Calculated properties

Au3ZnSb2 in I4/mmm, no. 139 by DFT-r2SCAN -> electrons per atom (filled shells, Sb 5p) 3.5, band centre from the Fermi level (filled shells, Sb 5p) -3.54 eV
Re3Te4Cl in P-1, no. 2 by r2SCAN+rVV10 -> electrons per atom (filled shells, Re 5d) 5.9, band centre from the valence band top (filled shells, Re 5d) -3.39 eV, electrons per atom (filled shells, Te 5s) 1.8, band centre from the valence band top (filled shells, Te 5s) -11.46 eV, electrons per atom (filled shells, Te 5p) 4.1, band centre from the valence band top (filled shells, Te 5p) -3.23 eV
Cs3Br2Cl in Immm, no. 71 by r2SCAN+rVV10 -> electrons per atom (filled shells, Cs 5p) 6.0, band centre from the valence band top (filled shells, Cs 5p) -6.22 eV, electrons per atom (filled shells, Br 4p) 5.8, band centre from the valence band top (filled shells, Br 4p) -0.27 eV, electrons per atom (filled shells, Cl 3p) 5.8, band centre from the valence band top (filled shells, Cl 3p) -0.61 eV
Y6CTe2 in P2_1/c, no. 14 by r2SCAN+rVV10 -> electrons per atom (filled shells, Y 4d) 2.1, electrons per atom (filled shells, C 2p) 3.3, band centre from the Fermi level (filled shells, C 2p) -2.40 eV, electrons per atom (filled shells, Te 5s) 1.6, band centre from the Fermi level (filled shells, Te 5s) -12.80 eV, electrons per atom (filled shells, Te 5p) 4.3
LaZrTi in P4/nmm, no. 129 by DFT-r2SCAN -> electrons per atom (filled shells, La 5d) 2.5, band centre from the Fermi level (filled shells, La 5d) -1.13 eV, electrons per atom (filled shells, La 4f) 0.1, band centre from the Fermi level (filled shells, La 4f) -0.62 eV, electrons per atom (filled shells, Zr 4d) 3.1, band centre from the Fermi level (filled shells, Zr 4d) -1.25 eV
CaYPt2In4 in Amm2, no. 38 by DFT-r2SCAN -> electrons per atom (filled shells, In 5p) 2.3, band centre from the Fermi level (filled shells, In 5p) -3.00 eV
Yb5Pb3 in P6_3/mcm, no. 193 by DFT-r2SCAN -> electrons per atom (filled shells, Yb 5d) 1.6, band centre from the Fermi level (filled shells, Yb 5d) -2.59 eV, electrons per atom (filled shells, Yb 4f) 13.8, band centre from the Fermi level (filled shells, Yb 4f) -0.36 eV, electrons per atom (filled shells, Pb 6s) 1.3, band centre from the Fermi level (filled shells, Pb 6s) -8.45 eV
Ca2AlGe2 in P4/mbm by DFT-r2SCAN -> electrons per atom (filled shells, Al 3p) 2.5, band centre from the Fermi level (filled shells, Al 3p) -2.83 eV, electrons per atom (filled shells, Ge 4s) 1.5, band centre from the Fermi level (filled shells, Ge 4s) -8.51 eV, electrons per atom (filled shells, Ge 4p) 3.4, band centre from the Fermi level (filled shells, Ge 4p) -2.53 eV
Sc3Ru2Cu in P4/mmm, no. 123 by DFT-r2SCAN -> electrons per atom (filled shells, Sc 3d) 1.8, band centre from the Fermi level (filled shells, Sc 3d) -2.01 eV, electrons per atom (filled shells, Ru 4d) 7.6, band centre from the Fermi level (filled shells, Ru 4d) -1.97 eV, electrons per atom (filled shells, Cu 3d) 9.7, band centre from the Fermi level (filled shells, Cu 3d) -3.44 eV
Mg5Pd6Sn in Cmmm, no. 65 by DFT-r2SCAN -> electrons per atom (filled shells, Pd 4d) 9.6, band centre from the Fermi level (filled shells, Pd 4d) -3.30 eV, electrons per atom (filled shells, Sn 5s) 1.4, band centre from the Fermi level (filled shells, Sn 5s) -8.26 eV, electrons per atom (filled shells, Sn 5p) 3.2, band centre from the Fermi level (filled shells, Sn 5p) -3.72 eV
U3Co2Ge7 in Cmmm, no. 65 by DFT-r2SCAN -> electrons per atom (filled shells, U 6d) 2.8, band centre from the Fermi level (filled shells, U 6d) -3.55 eV, electrons per atom (filled shells, U 5f) 3.0, band centre from the Fermi level (filled shells, U 5f) -0.77 eV, electrons per atom (filled shells, Co 3d) 8.0, band centre from the Fermi level (filled shells, Co 3d) -2.08 eV
NiPtCuAl in F-43m, no. 216 by DFT-r2SCAN -> electrons per atom (filled shells, Ni 3d) 9.0, band centre from the Fermi level (filled shells, Ni 3d) -1.81 eV, electrons per atom (filled shells, Pt 5d) 9.1, band centre from the Fermi level (filled shells, Pt 5d) -4.26 eV, electrons per atom (filled shells, Cu 3d) 9.7, band centre from the Fermi level (filled shells, Cu 3d) -2.91 eV
RbNa2As in Pmmn, no. 59 by r2SCAN+rVV10 -> electrons per atom (filled shells, Rb 4p) 6.0, band centre from the valence band top (filled shells, Rb 4p) -11.99 eV, electrons per atom (filled shells, As 4s) 1.8, band centre from the valence band top (filled shells, As 4s) -8.81 eV, electrons per atom (filled shells, As 4p) 4.7, band centre from the valence band top (filled shells, As 4p) -0.66 eV
La4Ru2Au in Cc, no. 9 by DFT-r2SCAN -> electrons per atom (filled shells, Au 5d) 9.6, band centre from the Fermi level (filled shells, Au 5d) -4.96 eV
MnCo2NiN in P4/mmm by DFT-r2SCAN -> electrons per atom (filled shells, Mn 3d) 5.6, band centre from the Fermi level (filled shells, Mn 3d) -2.68 eV, electrons per atom (filled shells, Co 3d) 7.7, band centre from the Fermi level (filled shells, Co 3d) -2.45 eV, electrons per atom (filled shells, Ni 3d) 8.8, band centre from the Fermi level (filled shells, Ni 3d) -1.81 eV
YNiSn2 in Cmcm, no. 63 by DFT-r2SCAN -> electrons per atom (filled shells, Sn 5p) 2.9, band centre from the Fermi level (filled shells, Sn 5p) -3.46 eV